First-principles data

| Compound | Symmetry | Method | Result |
|---|---|---|---|
| hexagonal cadmium selenide | - | HSE | cell volume 116.0 Å³; number of atoms in the cell 4 |
| O6Sr2TiZr | P4/mmm | rigid-ion Morse (force field) | unit cell volume 133.2 Å³; number of atoms in the cell 10 |
| BaTa2O6 (barium metatantalate) | Pbam | r²SCAN | unit cell volume (18 atoms) 249.5 Å³ |
| Br5CrCs2O | I4mm | CHGNet 0.3.0 (machine-learned potential) | volume of the unit cell (Z = 2) 621.7 Å³ |
| La2AuCu | P4/mmm | GAM | conventional cell volume (4 atoms) 110.2 Å³; volume per atom 27.55 Å³ |
| NbO8Ti2V | Imm2 | CHGNet 0.3.0 (machine-learned potential) | unit cell volume (Z = 2) 268.6 Å³ |
| Co4MoNi2W | Cmmm | GGA-PBEsol | conventional cell volume 180.6 Å³; number of atoms in the cell 16 |
| BiCa2O | I4/mcm | rev-vdW-DF2 | volume of the unit cell (Z = 4) 394.4 Å³ |
| Li6TaNb2O6 | P-31m | GGA-PBEsol | cell volume (15 atoms) 133.1 Å³ |
| LiReO4 (lithium perrhenate) | I-4 | r²SCAN | unit-cell volume 298.8 Å³; number of formula units Z 2; volume per atom 24.90 Å³ |
| ScRh4In3 | I4/mmm | DFT-LDA | unit cell volume (Z = 2) 251.0 Å³ |
| In2Pd | Fm-3m | r²SCAN | volume of the conventional unit cell 261.5 Å³; number of formula units Z 4; volume per atom 21.79 Å³ |
| Ge3Si | P-6m2 | GFN1-xTB (tight binding) | cell volume 189.8 Å³; number of formula units Z 2 |
| BeHgO2 | P21 | r²SCAN+rVV10 | unit-cell volume (Z = 12) 565.0 Å³ |
| In2N6ScY3 | Pmmm | r²SCAN | unit cell volume (12 atoms) 162.8 Å³ |
| Al3Ni2Pd | P4/mmm | r²SCAN | unit cell volume (Z = 1) 75.45 Å³ |